- Zr3CSb (No. 63), Sb-121 Moessbauer spectrometry: r2SCAN δ(Sb) relative to InSb 1.99 mm/s, electric quadrupole interaction parameter eQV_zz for antimony -2.40 mm/s, EFG V_zz (Sb) 5.47 ×10²¹ V/m², Sb-site field-gradient asymmetry parameter 0.46
- KAg2SbBr8 (No. 2), Sb-121 Moessbauer spectrometry: r²SCAN+rVV10 δ(Sb) relative to InSb -4.09 mm/s, electric quadrupole interaction parameter eQV_zz for antimony 1.37 mm/s, EFG V_zz (Sb) -3.14 ×10²¹ V/m², Sb-site field-gradient asymmetry parameter 0.43
- TlHgSbCl6 (No. 163), Sb-121 Moessbauer spectrometry: r²SCAN+rVV10 δ(Sb) relative to InSb -10.82 mm/s, electric quadrupole interaction parameter eQV_zz for antimony -0.19 mm/s, EFG V_zz (Sb) 0.44 ×10²¹ V/m², Sb-site field-gradient asymmetry parameter 0.00
- LaSbSe (No. 129), Sb-121 Moessbauer spectrometry: r²SCAN+rVV10 δ(Sb) relative to InSb -1.00 mm/s, electric quadrupole interaction parameter eQV_zz for antimony 19.29 mm/s, EFG V_zz (Sb) -44.0 ×10²¹ V/m², Sb-site field-gradient asymmetry parameter 0.00
- Ba2ErSbO6 (No. 225), Sb-121 Moessbauer spectrometry: r2SCAN δ(Sb) relative to InSb 8.43 mm/s, electric quadrupole interaction parameter eQV_zz for antimony 0.00 mm/s
- titanium palladium antimonide TiPd9Sb2 (No. 123), Sb-121 Moessbauer spectrometry: r2SCAN δ(Sb) relative to InSb 0.84 mm/s, electric quadrupole interaction parameter eQV_zz for antimony -0.90 mm/s, EFG V_zz (Sb) 2.06 ×10²¹ V/m², Sb-site field-gradient asymmetry parameter 0.00
- Ca2Ni4SbAs3 (No. 115), Sb-121 Moessbauer spectrometry: r2SCAN δ(Sb) relative to InSb 0.37 mm/s, electric quadrupole interaction parameter eQV_zz for antimony 9.49 mm/s, EFG V_zz (Sb) -21.6 ×10²¹ V/m², Sb-site field-gradient asymmetry parameter 0.00
- nickel indium antimonide Ni7InSb2 (No. 139), Sb-121 Moessbauer spectrometry: r2SCAN δ(Sb) relative to InSb 2.19 mm/s, electric quadrupole interaction parameter eQV_zz for antimony 3.41 mm/s, EFG V_zz (Sb) -7.78 ×10²¹ V/m², Sb-site field-gradient asymmetry parameter 0.00
- rhodium antimonide Rh3Sb (No. 194), Sb-121 Moessbauer spectrometry: r2SCAN δ(Sb) relative to InSb 2.50 mm/s, electric quadrupole interaction parameter eQV_zz for antimony 1.99 mm/s, EFG V_zz (Sb) -4.55 ×10²¹ V/m², Sb-site field-gradient asymmetry parameter 0.00
- iridium platinum antimonide IrPt2Sb6 (No. 162), Sb-121 Moessbauer spectrometry: r2SCAN δ(Sb) relative to InSb -0.30 mm/s, electric quadrupole interaction parameter eQV_zz for antimony -6.47 mm/s, EFG V_zz (Sb) 14.8 ×10²¹ V/m², Sb-site field-gradient asymmetry parameter 0.38